First-principles data

According to MACE-MPA-0 (machine-learned potential), CaCo₂Sb₂ in I4/mmm has a cell volume V (10 atoms) of 197.8 Å³ and a volume per atom of 19.78 Å³. At the r2SCAN level, open-framework Si (Si24) shows a cell volume of 520.8 Å³ and a number of atoms in the cell of 24. According to r2SCAN, MnTcF₆ in P2/c has a volume of the conventional unit cell (Z = 2) of 215.5 Å³. At the r2SCAN level, Sr₂GaTaO₆ in I4/m shows a unit cell volume of 245.6 Å³, a number of formula units Z of 2 and a volume per atom of 12.28 Å³. According to r2SCAN, Co₃Ni₂Si₁₀ in C2/m has a unit cell volume of 378.5 Å³, a number of formula units Z of 2 and a volume per atom of 12.62 Å³. According to r2SCAN+rVV10, HfTe₆Cl₆ in Pbcm has a volume of the conventional unit cell of 1574 Å³ and a number of atoms in the cell of 52. At the PET-OMAD-S (machine-learned potential) level, SnSi4Ge5 in I-4 shows a volume of the conventional unit cell of 448.7 Å³ and a number of atoms in the cell of 20. At the PBEsol level, alpha-Zr₂N₂S shows a unit cell volume of 71.28 Å³ and a number of atoms in the cell of 5.